When a neutral Pt vacancy (site 2 of 3) in ZrPt3S2Se6 (space group P3m1) (36-atom cell, from the pure elements) is calculated with PET-MAD-S 1.6 (machine-learned potential) (remark: doubtful: it includes the strain energy of another functional's geometry), the defect formation energy is 4.2 eV. When neutral Mn on the Co site in CrMn2Co (space group P4/mmm, #123) (32-atom supercell, referenced to the pure elements) is calculated with DFT (r2SCAN) (remark: doubtful), the defect formation energy is 1.0 eV. We ran PET-MAD-S 1.6 (machine-learned potential) on a neutral La vacancy in LaRh4Ge2 (space group P42/mnm) (28-atom cell, from the pure elements) and found that its defect formation energy is 3.9 eV. When a neutral Se vacancy in W3MoSe8 (space group P-6m2) (site 2h at 1/3 2/3 0.44, Se-rich) is calculated with r²SCAN+rVV10, the defect formation energy is 3.0 eV.